First-principles data

Q: What does DFT (r2SCAN) give for KLa2TaO6 in C2/m (at 300 K)?
A: The 50% thermal conductivity accumulation frequency is 50 1/cm and the 90% thermal conductivity accumulation frequency is 145 1/cm.

Task: estimate the DFT (r2SCAN) result for MoRu7 in P-6m2 (at 300 K).
Answer: 50% thermal conductivity accumulation frequency 144 1/cm and 90% thermal conductivity accumulation frequency 204 1/cm

Task: estimate the DFT (r2SCAN) result for SrCuO2 in Cmcm (at 300 K).
Answer: 50% thermal conductivity accumulation frequency 65 1/cm and 90% thermal conductivity accumulation frequency 194 1/cm

Task: estimate the r2SCAN+rVV10 result for CdGa4Sb4Se in R3m (at 600 K).
Answer: 50% thermal conductivity accumulation frequency 40 1/cm and 90% thermal conductivity accumulation frequency 85 1/cm

Q: What does DFT (r2SCAN) give for ordered Sn0.125Ge0.875 in P-43m (at 600 K)?
A: The 50% thermal conductivity accumulation frequency is 47 1/cm and the 90% thermal conductivity accumulation frequency is 125 1/cm.

Task: estimate the DFT (r2SCAN) result for PbAlIO6 in P312 (at 300 K).
Answer: 50% thermal conductivity accumulation frequency 89 1/cm and 90% thermal conductivity accumulation frequency 288 1/cm

Task: estimate the DFT (r2SCAN) result for CeN in Fm-3m (at 600 K).
Answer: 50% thermal conductivity accumulation frequency 83 1/cm and 90% thermal conductivity accumulation frequency 176 1/cm

Q: What does DFT (r2SCAN) give for Ge(PO4)F in Pnma (at 300 K)?
A: The 50% thermal conductivity accumulation frequency is 86 1/cm and the 90% thermal conductivity accumulation frequency is 224 1/cm.

Task: estimate the DFT (r2SCAN) result for Li3Sr2TaN4 in Pnnm (at 300 K).
Answer: 50% thermal conductivity accumulation frequency 44 1/cm and 90% thermal conductivity accumulation frequency 124 1/cm

Task: estimate the DFT (r2SCAN) result for Cu2MnSiS4 in Pmn21 (at 600 K).
Answer: 50% thermal conductivity accumulation frequency 38 1/cm and 90% thermal conductivity accumulation frequency 63 1/cm

Task: estimate the r2SCAN+U result for Mg7FeSi4O16 in P-1 (at 300 K).
Answer: 50% thermal conductivity accumulation frequency 95 1/cm and 90% thermal conductivity accumulation frequency 221 1/cm

Q: What does r2SCAN+rVV10 give for ordered Ga0.8Al0.2Sb in R3m (at 600 K)?
A: The 50% thermal conductivity accumulation frequency is 37 1/cm and the 90% thermal conductivity accumulation frequency is 82 1/cm.

Q: What does r2SCAN+U give for gillespite-type CaCrSi4O10 (at 300 K)?
A: The 90% thermal conductivity accumulation frequency is 408 1/cm.

Task: estimate the DFT (r2SCAN) result for TiVN2 in P4/mmm (at 600 K).
Answer: 50% thermal conductivity accumulation frequency 130 1/cm and 90% thermal conductivity accumulation frequency 245 1/cm

Q: What does DFT (r2SCAN) give for NaGe2N3 in Cmc2_1 (at 600 K)?
A: The 50% thermal conductivity accumulation frequency is 75 1/cm and the 90% thermal conductivity accumulation frequency is 224 1/cm.

Task: estimate the DFT (r2SCAN) result for RuTe2 in Pa-3 (at 600 K).
Answer: 50% thermal conductivity accumulation frequency 78 1/cm and 90% thermal conductivity accumulation frequency 157 1/cm

Q: What does r2SCAN+rVV10 give for CsErZnSe3 in Cmcm (at 600 K)?
A: The 50% thermal conductivity accumulation frequency is 39 1/cm and the 90% thermal conductivity accumulation frequency is 103 1/cm.

Q: What does r2SCAN+U give for NiIn2GeO6 in R3 (at 300 K)?
A: The 50% thermal conductivity accumulation frequency is 63 1/cm and the 90% thermal conductivity accumulation frequency is 136 1/cm.

Task: estimate the r2SCAN+U result for CoSiF6 in R-3 (at 600 K).
Answer: 50% thermal conductivity accumulation frequency 64 1/cm and 90% thermal conductivity accumulation frequency 280 1/cm

Q: What does DFT (r2SCAN) give for Ba3P14 in P21/c (at 600 K)?
A: The 50% thermal conductivity accumulation frequency is 28 1/cm and the 90% thermal conductivity accumulation frequency is 75 1/cm.

Task: estimate the DFT (r2SCAN) result for Ca3AlN3 in Cmce (at 600 K).
Answer: 50% thermal conductivity accumulation frequency 73 1/cm and 90% thermal conductivity accumulation frequency 236 1/cm

Task: estimate the DFT (r2SCAN) result for AuSiP in R3m (at 600 K).
Answer: 50% thermal conductivity accumulation frequency 116 1/cm and 90% thermal conductivity accumulation frequency 219 1/cm

Q: What does r2SCAN+rVV10 give for 2H-MoTe2 in P6_3/mmc (at 300 K)?
A: The 50% thermal conductivity accumulation frequency is 54 1/cm and the 90% thermal conductivity accumulation frequency is 91 1/cm.

Q: What does r2SCAN+rVV10 give for BaSeS2 in P-42_1m (at 600 K)?
A: The 50% thermal conductivity accumulation frequency is 41 1/cm and the 90% thermal conductivity accumulation frequency is 85 1/cm.

Task: estimate the r2SCAN+rVV10 result for KAlBr4 in Pnna (at 300 K).
Answer: 50% thermal conductivity accumulation frequency 23 1/cm and 90% thermal conductivity accumulation frequency 130 1/cm

Q: What does r2SCAN+U give for double perovskite Ba2MnWO6 (at 600 K)?
A: The 50% thermal conductivity accumulation frequency is 75 1/cm and the 90% thermal conductivity accumulation frequency is 336 1/cm.

Task: estimate the r2SCAN+rVV10 result for PdSO3 in P21/m (at 600 K).
Answer: 50% thermal conductivity accumulation frequency 57 1/cm

Q: What does r2SCAN+U give for BaNd2NiO5 in Immm (at 300 K)?
A: The 50% thermal conductivity accumulation frequency is 71 1/cm and the 90% thermal conductivity accumulation frequency is 293 1/cm.

Task: estimate the r2SCAN+U result for AgCr(PO4)2 in P-1 (at 300 K).
Answer: 50% thermal conductivity accumulation frequency 71 1/cm and 90% thermal conductivity accumulation frequency 265 1/cm

Q: What does DFT (r2SCAN) give for LaTa7O19 in P-6c2 (at 300 K)?
A: The 50% thermal conductivity accumulation frequency is 38 1/cm.

Q: What does r2SCAN+rVV10 give for ZnInAlSe4 in I-4 (at 600 K)?
A: The 50% thermal conductivity accumulation frequency is 36 1/cm and the 90% thermal conductivity accumulation frequency is 65 1/cm.

Q: What does DFT (r2SCAN) give for MgMnIn4S8 in R3m (at 300 K)?
A: The 50% thermal conductivity accumulation frequency is 31 1/cm and the 90% thermal conductivity accumulation frequency is 74 1/cm.